First-principles data

ErCrCoSi2 in P4/nmm, #129
functional: r²SCAN
ρ: 7.17 g/cc
E_hull (compound itself excluded from the hull): 72 meV per atom
density of states at the Fermi level: 0.54 per eV per atom

Y2MoO6 in C2/c, #15
functional: r²SCAN
ρ: 5.35 g/cc
E_hull (compound itself excluded from the hull): -42 meV per atom
crystal binding energy relative to isolated atoms: 6.64 eV per atom

Al-Zr-Mg-O glass (cation ratio Al:Zr:Mg = 60:26:14)
functional: r2SCAN+rVV10
remark: a learned potential made the glass
mass density: 3.87 g/cc

BaPtP2O7 in C2/m, #12
functional: r2SCAN+rVV10
ρ: 5.19 g/cc
crystal binding energy relative to isolated atoms: 5.53 eV per atom

amorphous Sn45Zn34In21 oxide
functional: r2SCAN+rVV10
remark: a learned potential made the glass
mass density: 6.395 g/cc
Young modulus: 111.933 GPa
mean cationic coordination number ⟨CN⟩: 5.284
mean bond distance: 2.066 angstrom
E_form: -1.721 eV per atom

antimony-tellurium-selenium-sulfur glass (11 at.% Sb, 69 at.% Te, 11 at.% Se and 9 at.% S)
functional: r2SCAN+rVV10
remark: a learned potential made the glass
mass density: 5.48 g/cc

Ge2Se5 in I41cd, #110
functional: r2SCAN+rVV10
ρ: 4.65 g/cc
E_hull (compound itself excluded from the hull): 4 meV per atom
crystal binding energy relative to isolated atoms: 3.34 eV per atom

KRb3Br2Cl2F4 in Amm2, #38
functional: r²SCAN
ρ: 3.318 g/cc
nearest-neighbor distance averaged over all atoms: 2.474 angstrom
lattice parameter a: 5.591 angstrom
unit cell dimension b: 5.612 angstrom
c lattice constant: 19.21 angstrom
mean Cl NN distance: 2.236 angstrom

Zn5CdS2Se4 in P1, #1
functional: r²SCAN
ρ: 5.026 g/cc
nearest-neighbor distance averaged over all atoms: 2.392 angstrom
lattice parameter a: 6.910 angstrom
unit cell dimension b: 6.912 angstrom
c lattice constant: 6.929 angstrom
average distance from the Zn site to its 4 nearest neighbors: 2.423 angstrom

BaTa2Si4O14 in Pc
functional: r²SCAN
ρ: 4.52 g/cc
crystal binding energy relative to isolated atoms: 6.76 eV per atom

La4CAs in C2/c, #15
functional: r²SCAN
ρ: 6.08 g/cc

Y-doped HfO2 glass (15 cation % Y)
functional: r2SCAN+rVV10
remark: a learned potential made the glass
mass density: 8.89 g/cc

BaZn in Cmcm
functional: r²SCAN
ρ: 4.83 g/cc

LaPaO4 in I41/amd, #141
functional: r²SCAN
ρ: 8.56 g/cc
E_hull (compound itself excluded from the hull): 36 meV per atom
crystal binding energy relative to isolated atoms: 7.56 eV per atom

Al2CS in Pna21, #33
functional: r²SCAN
ρ: 2.67 g/cc
E_hull (compound itself excluded from the hull): -34 meV per atom
crystal binding energy relative to isolated atoms: 5.17 eV per atom

YPdAg in Cmcm
functional: r2SCAN+rVV10
ρ: 8.34 g/cc
E_hull (compound itself excluded from the hull): 0 meV per atom
crystal binding energy relative to isolated atoms: 4.62 eV per atom
density of states at the Fermi level: 0.49 per eV per atom

Ta-Y-Ti-O glass (cation ratio Ta:Y:Ti = 64:31:5)
functional: r2SCAN+rVV10
remark: a learned potential made the glass
mass density: 6.89 g/cc

Tl2YBiS4 in Cmmm, #65, P2/m chemical order, 62% hetero-pairs
functional: GGA-PBEsol
ρ: 7.103 g/cc
nearest-neighbor distance averaged over all atoms: 2.787 angstrom

Ba2Se3 in I41md
functional: r2SCAN+rVV10
ρ: 5.36 g/cc
E_hull (compound itself excluded from the hull): 48 meV per atom
crystal binding energy relative to isolated atoms: 4.41 eV per atom

ZrIr8 in I4/mmm
functional: r²SCAN
ρ: 20.16 g/cc
nearest-neighbor distance averaged over all atoms: 2.731 angstrom
lattice parameter a: 8.293 angstrom
c lattice constant: 3.902 angstrom
average distance from the Zr site to its 12 nearest neighbors: 2.782 angstrom

K2HgBr3Cl in Cm, #8
functional: r²SCAN
ρ: 3.986 g/cc
nearest-neighbor distance averaged over all atoms: 2.870 angstrom
lattice parameter a: 14.93 angstrom
unit cell dimension b: 4.356 angstrom
c lattice constant: 8.247 angstrom
cell angle beta (conventional cell): 120.7 degrees

Hf-Zr-La-Si-O glass (cation ratio Hf:Zr:La:Si = 56:30:9:5)
functional: r2SCAN+rVV10
remark: a learned potential made the glass
mass density: 7.506 g/cc
Young modulus: 117.059 GPa
mean cationic coordination number ⟨CN⟩: 6.320
mean bond distance: 2.137 angstrom
E_form: -3.662 eV per atom

CaAg2Au4Ge in R-3m, #166
functional: r²SCAN
remark: elastically unstable
ρ: 12.3 g/cc

Ba6Sr8Ni in R-3, #148
functional: r²SCAN
ρ: 3.07 g/cc

Hf2V2C3 in I4/mmm
functional: r²SCAN
ρ: 9.684 g/cc
nearest-neighbor distance averaged over all atoms: 2.086 angstrom
lattice parameter a: 4.527 angstrom
c lattice constant: 8.282 angstrom
average distance from the V site to its 4 nearest neighbors: 2.167 angstrom

Si30.8La8.7O32.1N28.4 glass
functional: r2SCAN+rVV10
remark: a learned potential made the glass
mass density: 3.760 g/cc
Young modulus: 118.654 GPa
mean cationic coordination number ⟨CN⟩: 4.625
mean bond distance: 1.979 angstrom
E_form: -2.215 eV per atom

Ba2Ga3Sn in Fmmm
functional: r²SCAN
ρ: 5.48 g/cc
E_hull (compound itself excluded from the hull): -6 meV per atom
crystal binding energy relative to isolated atoms: 3.29 eV per atom
density of states at the Fermi level: 0.29 per eV per atom

GeTeSe4 in P21/c, #14
functional: r2SCAN+rVV10
ρ: 5.13 g/cc
E_hull (compound itself excluded from the hull): 17 meV per atom
crystal binding energy relative to isolated atoms: 3.04 eV per atom

AgRhTe4 in P2/m, #10
functional: r²SCAN
ρ: 7.36 g/cc
E_hull (compound itself excluded from the hull): 20 meV per atom
crystal binding energy relative to isolated atoms: 3.14 eV per atom
density of states at the Fermi level: 0.32 per eV per atom

ZnTeO4 in P2/c
functional: r²SCAN
ρ: 6.38 g/cc
E_hull (compound itself excluded from the hull): -19 meV per atom
crystal binding energy relative to isolated atoms: 3.77 eV per atom

Co2Al in P4/mmm, #123
functional: r²SCAN
ρ: 7.06 g/cc
E_hull (compound itself excluded from the hull): 40 meV per atom
crystal binding energy relative to isolated atoms: 4.67 eV per atom
density of states at the Fermi level: 0.54 per eV per atom

PtGaAlO5 in Cc, #9
functional: r²SCAN
ρ: 7.73 g/cc
E_hull (compound itself excluded from the hull): 26 meV per atom
crystal binding energy relative to isolated atoms: 5.18 eV per atom